the SnNi<sub>2</sub>Tb<sub>2</sub> (1 1 2) surface (space group Immm) (no spin) was studied in DFT (r2SCAN), where its work function equals 3.63 eV.
Within DFT (r2SCAN), MgTaNbO6 (space group P21212) (at 600 K) is found to have a lattice thermal conductivity of 3.1 W/(m K), an isotopically pure lattice thermal conductivity of 3.1 W/(m K), a lattice thermal conductivity in 100 nm grains of 2.5 W/(m K), a lattice thermal diffusivity of 0.93 mm²/s, an isochoric heat capacity of 3.34 MJ/(m³ K) and a heat capacity weighted anharmonic linewidth percent of frequency of 3.6.